Calculations on substitutional Ti on the Ta site (TiTa) in M-type yttrium tantalate (in the growth environment that most promotes this defect) with r2SCAN with HSE06 band edges (remark: further charges may be stable) yield a defect formation energy at the valence band maximum (q = +1) of 0.83 eV, a defect formation energy at the valence band maximum (q = 0) of 1.49 eV, a defect formation energy at the valence band maximum (q = -1) of 2.62 eV and a defect formation energy at the valence band maximum (q = -2) of 7.83 eV.
With r2SCAN with HSE06 band edges, we obtain for Cl on O's site in Ge3O4 (space group P42/mbc) (site 8g at 0.33 0.83 0.25, in the growth that favours it most) a defect formation energy at the valence band maximum (q = 0) of 2.91 eV and a defect formation energy at the valence band maximum (q = -1) of 5.40 eV.